DFT results

The point defect V_As in Cd2Si2AsP3 (C2) was studied in DD-RSH-CAM, where its triple donor level (3+/2+) above Ev equals 0.25 eV, its triple donor level (3+/2+) below Ec equals 1.69 eV, its double donor level (2+/+) above Ev equals 0.31 eV, its double donor level (2+/+) below Ec equals 1.62 eV, its donor level (+/0) above Ev equals 0.65 eV and its donor ionization energy (+/0) equals 1.29 eV.
Within r2SCAN+rVV10 with HSE06 band edges, the point defect Ga_Hg in HgGa4As4Se (R3m) is found to have a donor level (+/0) above Ev of 0.98 eV and a donor ionization energy (+/0) of 0.00 eV.